First-principles data

CoNiGe2 (space group Pmn21) by LDA => cell volume V (Z = 2) 99.95 Å³
ZnInGaO4 (space group P2/m) by HSE06 => cell volume V 163.4 Å³, number of formula units Z 2
hexagonal UCuGa (space group P6₃/mmc) by HSE06 => cell volume V (6 atoms) 103.5 Å³
rhombohedral VSeTe (space group R3m) by PBE+D3(BJ) => cell volume V (hexagonal axes, 9 atoms) 193.3 Å³
rhombohedral In₅Al₂P₄As₃ (space group R3m) by HSE06 => cell volume V (hexagonal axes, 42 atoms) 1061 Å³, volume per atom 25.25 Å³
HfGa2-type TiAl₂ by r2SCAN => cell volume V 376.6 Å³, number of atoms in the cell 24
Al2PSb (space group Pmc21) by PBEsol => cell volume V 196.0 Å³, number of atoms in the cell 8, volume per atom 24.50 Å³
Pd4Bi (space group R-3m) by r2SCAN => cell volume V (hexagonal axes) 1003 Å³, number of atoms in the cell 60
tetragonal Sc₂IrPt₄AlB₂ (space group P4/mbm) by r2SCAN => cell volume V (Z = 2) 278.2 Å³
Ni2In2SnSb (space group P-4m2) by HSE06 => cell volume V 119.0 Å³, number of atoms in the cell 6
orthorhombic BaGeO₃ by PBEsol => cell volume V (Z = 4) 334.7 Å³
tetragonal VZn₂Ga (space group P4/mmm) by BLYP => cell volume V 58.56 Å³, number of formula units Z 1, volume per atom 14.64 Å³